Simulation summary

GGA-PBEsol run on nickel monoaluminide (NiAl) in R3̄m finished: directionally averaged linear coefficient of thermal expansion (CTE) at 300 K = 11.81 ppm/°C, mean Gruneisen parameter ⟨γ⟩ (300 K) = 1.927, Cp (300 K) = 45.90 J/(mol K), S_298.15 = 51.80 J/(mol K); vs expt.: NiAl (CsCl type, Pm-3m): standard entropy 12.93 cal/(mol K) (298 K); NiAl (Pm-3m): linear thermal expansion coefficient 15 10⁻⁶/K, heat capacity 10.984 cal/(mol K) (298 K)
PET-OMAD-S (machine-learned potential) run on NaI in Fm-3m finished: directionally averaged linear coefficient of thermal expansion (CTE) at 300 K = 44.44 ppm/°C, mean Gruneisen parameter ⟨γ⟩ (300 K) = 1.692, Cp (300 K) = 52.32 J/(mol K), S_298.15 = 99.28 J/(mol K); vs expt.: linear thermal expansion coefficient 48 10⁻⁶/K (NaCl type), Grüneisen parameter 1.715 (rock salt, single crystal, 295 K, thermodynamic), heat capacity 52.09 J/(mol K) (298 K), standard entropy 98.5 J/(mol K) (298 K)
GGA-PBEsol run on ordered Mg₀.₅Zn₀.₅O in P4/mmm finished: directionally averaged linear coefficient of thermal expansion (CTE) at 300 K = 12.04 ppm/°C, mean Gruneisen parameter ⟨γ⟩ (300 K) = 1.796, Cp (300 K) = 41.14 J/(mol K), S_298.15 = 37.52 J/(mol K)
GGA-PBEsol run on NaCl-type rubidium bromide (RbBr) finished: directionally averaged linear coefficient of thermal expansion (CTE) at 300 K = 39.60 ppm/°C, mean Gruneisen parameter ⟨γ⟩ (300 K) = 1.621, Cp (300 K) = 52.24 J/(mol K), S_298.15 = 108.22 J/(mol K); vs expt.: linear thermal expansion coefficient 37.43 10⁻⁶/K (NaCl structure, 298 K, X-ray camera), Grüneisen parameter 1.47 (300 K), heat capacity 51.4 J/(mol K) (283 K), standard entropy 108.3 J/(mol K) (298.2 K, heat capacity integration)
PET-OMAD-S (machine-learned potential) run on HfTa₃B₈ in P6/mmm finished: directionally averaged linear coefficient of thermal expansion (CTE) at 300 K = 6.543 ppm/°C, mean Gruneisen parameter ⟨γ⟩ (300 K) = 1.692, Cp (300 K) = 202.0 J/(mol K), S_298.15 = 188.6 J/(mol K)
GGA-PBEsol run on CuIr₃ in Pm3̄m finished: directionally averaged linear coefficient of thermal expansion (CTE) at 300 K = 8.526 ppm/°C, mean Gruneisen parameter ⟨γ⟩ (300 K) = 2.697, Cp (300 K) = 101.84 J/(mol K), S_298.15 = 154.00 J/(mol K)
GGA-PBEsol run on antifluorite sodium sulphide (Na2S) finished: directionally averaged linear coefficient of thermal expansion (CTE) at 300 K = 25.32 ppm/°C, mean Gruneisen parameter ⟨γ⟩ (300 K) = 1.323, Cp (300 K) = 72.63 J/(mol K), S_298.15 = 95.61 J/(mol K); vs expt.: heat capacity 79.45 J/(mol K) (298 K), standard entropy 96 J/(mol K)
GGA-PBEsol run on rock-salt tantalum carbide (TaC) in Fm3̄m, under 6 GPa pressure finished: directionally averaged linear coefficient of thermal expansion (CTE) at 300 K = 4.776 ppm/°C, mean Gruneisen parameter ⟨γ⟩ (300 K) = 1.896, Cp (300 K) = 36.74 J/(mol K), S_298.15 = 40.26 J/(mol K); vs expt.: TaC (B1 (NaCl), Fm-3m) at ambient pressure: linear thermal expansion coefficient 6.3 10⁻⁶/K (MC_x); TaC (Fm-3m) at ambient pressure: heat capacity 36.72 J/(mol K) (300 K), standard entropy 10.11 cal/(mol K) (298 K)